First-principles data

| Formula | Symmetry | Case | Method | Remark | Result | measured |
|---|---|---|---|---|---|---|
| monoclinic copper germanium sulfide | Cc, monoclinic | (001) plane strained biaxially by -0.75% | r2SCAN | - | unit cell dimension a 6.375 Å; lattice parameter b 11.13 Å; lattice parameter c 6.468 Å; density 4.526 g/cc; average distance from each atom to its closest neighbor 2.239 Å; shortest Ge–neighbor distance in the first coordination shell 2.205 Å | Cu2GeS3 (Cc): a = 5.3 Å (on the paper's own axes); unstrained Cu2GeS3 (Cc): density 4.36 g/cm³ |
| tetragonal Zn6ScY | P4/mmm, tetragonal | - | PBEsol | - | E_form -0.2 eV/atom | - |
| monoclinic MnNa4TeO6 | C2, monoclinic | - | r2SCAN+U | - | mean Bader charge on sodium atoms 0.87 e; mean Bader charge on manganese atoms 1.50 e; mean Bader charge on tellurium atoms 3.31 e; mean Bader charge on oxygen atoms -1.38 e | - |
| Te | P3121 | at 1.5 GPa | r2SCAN | doubtful: two programs disagree under PBEsol | c-axis coefficient of thermal expansion (CTE) at 300 K 0.484 ppm/K | Te (A8, P3121) at ambient pressure: linear thermal expansion coefficient -1.6 10⁻⁶/K (along c) |
| monoclinic Cu2YSrBaTlO7 | Pm, monoclinic | - | r2SCAN | - | m_e* along b 0.71 m0; electron m* (∥ a) 0.74 m0 | - |
| monoclinic NO6Cl | C2/c, monoclinic | - | r2SCAN+rVV10 | - | EFG tensor eigenvalue V_zz for N 0.34 ×10²¹ V/m²; electric field gradient asymmetry η at the nitrogen nucleus 0.59; abs(C_Q) for N 0.167 MHz; highest nuclear quadrupole resonance frequency of nitrogen 0.150 MHz; EFG tensor eigenvalue V_zz for Cl -0.79 ×10²¹ V/m²; electric field gradient asymmetry η at the chlorine nucleus 0.44 | - |
| Sc6Sb2P | P-62m | neutral Sc interstitial, 27-atom cell | r2SCAN | - | electronic DOS in a window of about ±0.4 eV centered on the Fermi energy 0.874 states/eV per atom | - |
| tetragonal Ti2HfO6 | I41/amd, tetragonal | - | HSE06 | - | E_form -3.3 eV/atom | - |
| La2YSnN | P4/mmm | - | TM | - | cell volume per atom 25 Å^3/atom | - |
| triclinic C12H10Cu3N36O2 | P-1, triclinic | - | HSE06 | - | theoretical band gap 3.1 eV | - |
| CaSn8 | R-3m | - | r2SCAN | - | shear modulus 25 GPa; elastic modulus 63 GPa | - |
| W2Mo2S2Te5Se | Cm | +3% biaxial strain in the (001) plane, other dimensions held | rMS-RPBEl | - | theoretical direct band gap 1.023 eV | - |